LDA gives ZrCuAl2 (space group P4/mmm) a volume of the conventional unit cell of 62.06 Å³ and a number of atoms in the cell of 4.
OFR2 predicts that K2NiF4-type distrontium ruthenate has a volume of the conventional unit cell of 188.1 Å³ and a number of formula units Z of 2.
LAK predicts that CdPbS$_2$ (space group P4/mmm, no. 123) has a volume of the conventional unit cell (Z = 1) of 99.37 Å³ and a volume per atom of 24.84 Å³.
r²SCAN predicts that Ti2Mo4In (space group Pnma) has a volume of the conventional unit cell of 459.8 Å³ and a number of formula units Z of 4.
r²SCAN predicts that CdTlNaF$_6$ (space group Imm2, no. 44) has a volume of the conventional unit cell (18 atoms) of 234.0 Å³.
SevenNet-l3i5 (machine-learned potential) predicts that Zn$_2$SbAsO$_7$ (space group C2/m, no. 12) has a volume of the conventional unit cell of 586.4 Å³ and a number of formula units Z of 4.
PBE predicts that MnWO₄ (space group No. 13) has a volume of the conventional unit cell (Z = 2) of 139.7 Å³.
PBEsol predicts that alpha-germanium telluride has a volume of the conventional unit cell (hexagonal axes) of 157.1 Å³, a number of formula units Z of 3 and a volume per atom of 26.19 Å³.